Calculated properties

1. AgAuCl4 (space group C2/c, #15): r²SCAN+D4 volume of the conventional unit cell 589.2 Å³, number of atoms in the cell 24
2. LuTaP2 (space group P6_3/mmc, #194): HSE06 volume of the unit cell 143.3 Å³, number of atoms in the cell 8, volume per atom 17.91 Å³
3. TiO2 (space group P6_222, #180): PBE+U unit cell volume 182.8 Å³, number of atoms in the cell 9, volume per atom 20.31 Å³
4. Sn2SiGe2 (space group R3m, #160): SevenNet-0 (machine-learned potential) conventional cell volume (hexagonal axes) 832.5 Å³, number of formula units Z 6, volume per atom 27.75 Å³